Simulation summary

crystal & space group & system & method & remark & result \\
\hline
Sb2Te5 & C2/m, monoclinic & electrons as charge carriers & r2SCAN + SOC & The undoped crystal's own electrons and holes change the coefficient by 10 μV/K or more up to 10¹⁹ per cm³ at 600 K and up to 10¹⁹ at 900 K, and the second set's often at heavier doping and lower temperature too. Those values hang on the gap, and on giving electrons and holes the same relaxation time. r2SCAN usually makes a gap too narrow. HSE06 gives these bands a gap of 0.49 eV & Seebeck coefficient α for a doping density of 1e+18/cm³ at 600 K -214 μV/K; Seebeck coefficient α for a doping density of 1e+19/cm³ at 600 K -267 μV/K; Seebeck coefficient α for a doping density of 1e+20/cm³ at 600 K -131 μV/K \\
C7H6Cl2O3S & P-1, triclinic & - & r2SCAN+rVV10 shifted to the HSE06 gap & - & refractive index at 589 nm at 29° to the c axis 1.68; RI at 589 nm (vibration direction 45° from b) 1.73; principal refractive index at 589 nm (46° from a) 1.78 \\